Computed values

Compound & Space group & Theory & Result \\
\hline
Sr2ZnNi2(PO4)4 & P1 & r²SCAN+U & elastic modulus c$_{45}$ -3.7 GPa; elastic modulus c$_{46}$ 4.2 GPa; elastic modulus c$_{56}$ 5.5 GPa \\
V$_{2}$MoTe$_{5}$Se & #8 & r²SCAN+rVV10 & elastic modulus c$_{44}$ 12.7 GPa; elastic modulus c$_{55}$ 13.6 GPa; elastic modulus c$_{66}$ 33.3 GPa; elastic modulus c$_{15}$ -2.9 GPa; elastic modulus c$_{25}$ 3.1 GPa; elastic modulus c$_{35}$ -0.3 GPa \\
Y$_{4}$Rh$_{7}$Sb$_{6}$ & #229 & r²SCAN & elastic modulus c$_{11}$ 198 GPa; elastic modulus c$_{12}$ 96.9 GPa; elastic modulus c$_{44}$ 66.7 GPa \\
Rh$_{3}$IrB$_{3}$ & #148 & r²SCAN & elastic modulus c$_{15}$ 13.6 GPa \\
CaMnAl$_{11}$ & #12 & r²SCAN & elastic modulus c$_{11}$ 143 GPa; elastic modulus c$_{12}$ 40.3 GPa; elastic modulus c$_{13}$ 47.8 GPa; elastic modulus c$_{22}$ 142 GPa; elastic modulus c$_{23}$ 57.6 GPa; elastic modulus c$_{33}$ 110 GPa \\
C$_{13}$H$_{9}$BCl$_{3}$N & #2 & r²SCAN+rVV10 & elastic modulus c$_{24}$ 1.9 GPa; elastic modulus c$_{25}$ -1.1 GPa; elastic modulus c$_{26}$ -1.7 GPa; elastic modulus c$_{34}$ -1.6 GPa; elastic modulus c$_{35}$ 2.0 GPa; elastic modulus c$_{36}$ 1.5 GPa \\
Mg$_{2}$RhZn$_{3}$ & #166 & r²SCAN & elastic modulus c$_{11}$ 163 GPa; elastic modulus c$_{12}$ 66.5 GPa; elastic modulus c$_{13}$ 59.9 GPa; elastic modulus c$_{33}$ 219 GPa; elastic modulus c$_{44}$ 57.4 GPa; elastic modulus c$_{14}$ 10.3 GPa \\
SrCaAgAu & Amm2 & r²SCAN & elastic modulus c$_{11}$ 64.3 GPa; elastic modulus c$_{12}$ 32.5 GPa; elastic modulus c$_{13}$ 33.4 GPa; elastic modulus c$_{22}$ 52.1 GPa; elastic modulus c$_{23}$ 27.0 GPa; elastic modulus c$_{33}$ 63.1 GPa \\
Ga$_{3}$AsS$_{3}$ & #8 & r²SCAN & elastic modulus c$_{46}$ 3.7 GPa \\
Ca$_{2}$IrGa$_{2}$ & #12 & r²SCAN & elastic modulus c$_{46}$ 1.5 GPa \\
ordered Hf$_{0.8}$Ti$_{0.2}$N & #87 & r²SCAN & elastic modulus c$_{16}$ 43.6 GPa \\
Pd$_{2}$Cu$_{3}$Au & #65 & r²SCAN & elastic modulus c$_{11}$ 241 GPa; elastic modulus c$_{12}$ 112 GPa; elastic modulus c$_{13}$ 160 GPa; elastic modulus c$_{22}$ 240 GPa; elastic modulus c$_{23}$ 161 GPa; elastic modulus c$_{33}$ 174 GPa \\
K$_{2}$Cu$_{3}$Ge$_{5}$O$_{14}$ & #2 & r²SCAN & elastic modulus c$_{45}$ -7.1 GPa; elastic modulus c$_{46}$ 0.9 GPa; elastic modulus c$_{56}$ -12.8 GPa \\
Zr$_{2}$TaS$_{6}$ & #12 & r²SCAN+rVV10 & elastic modulus c$_{11}$ 42.5 GPa; elastic modulus c$_{12}$ 16.9 GPa; elastic modulus c$_{13}$ 30.0 GPa; elastic modulus c$_{22}$ 156 GPa; elastic modulus c$_{23}$ 21.4 GPa; elastic modulus c$_{33}$ 113 GPa \\
NiMn(PO$_{4}$)$_{2}$ & #11 & r²SCAN+U & elastic modulus c$_{46}$ 1.5 GPa \\
HgAs2 & C2/m & r²SCAN+rVV10 & elastic modulus c$_{11}$ 43.9 GPa; elastic modulus c$_{12}$ 19.8 GPa; elastic modulus c$_{13}$ 43.9 GPa; elastic modulus c$_{22}$ 96.1 GPa; elastic modulus c$_{23}$ 32.7 GPa; elastic modulus c$_{33}$ 80.4 GPa \\
AgRhF4 & P21/c & r²SCAN & elastic modulus c$_{44}$ 51.8 GPa; elastic modulus c$_{55}$ 16.7 GPa; elastic modulus c$_{66}$ 32.6 GPa; elastic modulus c$_{15}$ 15.9 GPa; elastic modulus c$_{25}$ 9.9 GPa; elastic modulus c$_{35}$ 19.3 GPa \\
CaMg$_{4}$Ge$_{3}$ & #123 & r²SCAN & elastic modulus c$_{11}$ 117 GPa; elastic modulus c$_{12}$ 15.8 GPa; elastic modulus c$_{13}$ 28.0 GPa; elastic modulus c$_{33}$ 118 GPa; elastic modulus c$_{44}$ 29.4 GPa; elastic modulus c$_{66}$ 29.6 GPa \\
ZrSnS$_{3}$ & #11 & r²SCAN+rVV10 & elastic modulus c$_{11}$ 85.7 GPa; elastic modulus c$_{12}$ 25.1 GPa; elastic modulus c$_{13}$ 15.7 GPa; elastic modulus c$_{22}$ 101 GPa; elastic modulus c$_{23}$ 17.1 GPa; elastic modulus c$_{33}$ 35.8 GPa \\
ZnCoO3 & P-1 & r²SCAN+U & elastic modulus c$_{24}$ 14.3 GPa; elastic modulus c$_{25}$ -13.3 GPa; elastic modulus c$_{26}$ 3.7 GPa; elastic modulus c$_{34}$ 0.0 GPa; elastic modulus c$_{35}$ -11.5 GPa; elastic modulus c$_{36}$ -2.6 GPa \\
Y3AgGa3 & C2/m & r²SCAN & elastic modulus c$_{11}$ 130 GPa; elastic modulus c$_{12}$ 55.0 GPa; elastic modulus c$_{13}$ 44.5 GPa; elastic modulus c$_{22}$ 133 GPa; elastic modulus c$_{23}$ 48.3 GPa; elastic modulus c$_{33}$ 129 GPa \\
Y3O & P6322 & r²SCAN & elastic modulus c$_{11}$ 124 GPa; elastic modulus c$_{12}$ 53.3 GPa; elastic modulus c$_{13}$ 31.8 GPa; elastic modulus c$_{33}$ 141 GPa; elastic modulus c$_{44}$ 38.5 GPa \\
CaAgSeF & P4/nmm & r²SCAN & elastic modulus c$_{11}$ 118 GPa; elastic modulus c$_{12}$ 46.1 GPa; elastic modulus c$_{13}$ 46.4 GPa; elastic modulus c$_{33}$ 89.0 GPa; elastic modulus c$_{44}$ 30.1 GPa; elastic modulus c$_{66}$ 33.9 GPa \\
LaRuGa$_{6}$ & #123 & r²SCAN & elastic modulus c$_{11}$ 146 GPa; elastic modulus c$_{12}$ 56.8 GPa; elastic modulus c$_{13}$ 70.8 GPa; elastic modulus c$_{33}$ 137 GPa; elastic modulus c$_{44}$ 36.1 GPa; elastic modulus c$_{66}$ 39.6 GPa \\